Calculated properties

Zn$_2$SiO$_5$ in Imm2, No. 44 was studied in r2SCAN meta-GGA, where its vibrational entropy S$_{vib}$ at T = 50 K equals 12.0 J/(mol K), its vibrational entropy S$_{vib}$ at T = 100 K equals 42.4 J/(mol K), its vibrational entropy S$_{vib}$ at T = 200 K equals 102.4 J/(mol K), its vibrational entropy S$_{vib}$ at T = 298 K equals 152.8 J/(mol K), its vibrational entropy S$_{vib}$ at T = 600 K equals 265.6 J/(mol K) and its vibrational entropy S$_{vib}$ at T = 1000 K equals 360.0 J/(mol K).
Within r2SCAN meta-GGA, Mg$_2$Sc$_6$O in Fm$\bar{3}$m, No. 225 is found to have a lowest zone-center optical phonon frequency (negative if imaginary) of 60.36 1/cm, an orientation-averaged linear thermal expansion coefficient α$_L$(300 K) of 10.61 ppm/°C, an average Grüneisen parameter at 300 K of 1.126, a C$_p$(300 K) of 214.47 J/(mol K) and a S(298.15 K) of 260.01 J/(mol K).
Within r2SCAN+rVV10, RbI$_3$ in Pnma, No. 62 is found to have a constant-volume heat capacity (Cv, 50 K) of 72.8 J/(mol K), a constant-volume heat capacity (Cv, 100 K) of 90.8 J/(mol K), a constant-volume heat capacity (Cv, 200 K) of 97.2 J/(mol K), a constant-volume heat capacity (Cv, 298 K) of 98.8 J/(mol K), a constant-volume heat capacity (Cv, 600 K) of 99.6 J/(mol K) and a constant-volume heat capacity (Cv, 1000 K) of 99.6 J/(mol K).
Within r2SCAN meta-GGA, LaY3Ga4 in P4/mmm is found to have an energy above hull (E$_{hull}$) of 115 meV atom⁻¹, a cohesive energy of 4.09 eV/atom, a N(E$_F$) of 0.45 per eV per atom, an unrenormalized Sommerfeld coefficient γ$_0$ of 8.48 mJ/(mol K²) and a density ρ of 5.98 g cm⁻³.
Within r2SCAN meta-GGA, FeNi3Pd6 in P21/m is found to have an energy above hull (E$_{hull}$) of 64 meV atom⁻¹, a cohesive energy of 4.35 eV/atom, a N(E$_F$) of 0.72 per eV per atom, an unrenormalized Sommerfeld coefficient γ$_0$ of 16.9 mJ/(mol K²) and a density ρ of 10.65 g cm⁻³.
TaNb3O8 in Immm was studied in PBEsol+DMFT, where its electronic specific heat coefficient C$_{el}$/T equals 12.98 mJ/(mol K²).
CaRhPtAl$_5$ in Imm2, No. 44 was studied in r2SCAN meta-GGA, where its energy above hull (E$_{hull}$) equals 89 meV atom⁻¹, its cohesive energy equals 4.68 eV/atom, its N(E$_F$) equals 0.41 per eV per atom, its unrenormalized Sommerfeld coefficient γ$_0$ equals 7.76 mJ/(mol K²), its density ρ equals 5.45 g cm⁻³ and its formation energy per atom including spin-orbit coupling equals -0.783 eV/atom.
Within r2SCAN meta-GGA, Pt$_5$Cu$_2$Si in Pbam, No. 55 is found to have an energy above hull (E$_{hull}$) of 34 meV atom⁻¹, a cohesive energy of 5.47 eV/atom, a N(E$_F$) of 0.56 per eV per atom, an unrenormalized Sommerfeld coefficient γ$_0$ of 10.48 mJ/(mol K²), a density ρ of 16.8 g cm⁻³ and a formation energy per atom including spin-orbit coupling of -0.340 eV/atom.
FePd$_4$Au in Pmmm, No. 47 was studied in r2SCAN meta-GGA, where its energy above hull (E$_{hull}$) equals 27 meV atom⁻¹, its cohesive energy equals 4.20 eV/atom, its N(E$_F$) equals 0.53 per eV per atom, its unrenormalized Sommerfeld coefficient γ$_0$ equals 7.44 mJ/(mol K²), its density ρ equals 12.52 g cm⁻³ and its formation energy per atom including spin-orbit coupling equals -0.123 eV/atom.
Within r2SCAN meta-GGA, SrHfAs2 in R-3m is found to have an energy above hull (E$_{hull}$) of 0.0 meV atom⁻¹, a cohesive energy of 4.80 eV/atom, a N(E$_F$) of 0.10 per eV per atom, an unrenormalized Sommerfeld coefficient γ$_0$ of 0.92 mJ/(mol K²), a density ρ of 7.01 g cm⁻³ and a formation energy per atom including spin-orbit coupling of -1.328 eV/atom.
Within r2SCAN+rVV10, amorphous In61Ga29Sn10 oxide (remark: a learned potential made the glass) is found to have a vibrational contribution to the entropy at 300 K of 2.56 k_B per atom and an energy of zero-point motion of 64.1 meV atom⁻¹.
RuZn$_4$ in I4/m, No. 87 was studied in PBEsol+DMFT, where its electronic specific heat coefficient C$_{el}$/T equals 6.990 mJ/(mol K²).